Pm-3m ErMg(110) on Cmcm InVO4(011) by r2SCAN+rVV10 -> shortest distance across 1.96 Å, interface dipole -1.54 eV
tetragonal Cr2O6V (P4_2/mnm) by r2SCAN -> density 4.84 g/cm³, energy above competing phases 34 meV/atom, cohesive energy 5.55 eV/atom, states at Fermi level 0.16 per eV per atom
orthorhombic Ba4InNbO8 (Cmmm), (111) surface, outermost layer O, subsurface 2 Ba by r2SCAN -> surface energy 0.87 J/m2
Sc4NiRh2Ga (R-3m) by r2SCAN -> interband ε2 (0.5 eV) 74, interband ε2 (0.75 eV) 45, interband ε2 (1 eV) 22, interband ε2 (1.25 eV) 12, interband ε2 (1.5 eV) 8.1, interband ε2 (2 eV) 6.5